DFT results

DFT (r2SCAN) predicts that a single B ↔ Mo site swap in Mo5B2P (space group I4/mcm) (charge: 0) (remark: ends as another defect, in which an exchanged atom lies far from the site that it was given) has an energy to exchange two nearby atoms of 5.12 eV.
DFT (r2SCAN) gives a single Ga ↔ Si site swap in Ca3Ga2Si3O12 (space group Ia-3d) (charge: 0) an energy to exchange two nearby atoms of 1.53 eV.
DFT (r2SCAN) gives a single Al ↔ Si site swap in Fe2AlSi (space group P4/mmm) (charge: 0) an energy to exchange two nearby atoms of 0.11 eV.
DFT (r2SCAN) gives C and Cr on each other's sites in Cr2C (space group Pnnm) (charge: 0) (remark: ends as another defect, in which an exchanged atom lies far from the site that it was given) an energy to exchange two nearby atoms of 6.10 eV.
DFT (r2SCAN) predicts that Mg and Zn on each other's sites in Ca2MgZn5 (space group Cmcm) (charge: 0) has an energy to exchange two nearby atoms of -0.53 eV.
r2SCAN+rVV10 gives a single Cd ↔ Cu site swap in stannite-type Cu2CdSiTe4 (charge: 0) an energy to exchange two nearby atoms of 0.32 eV.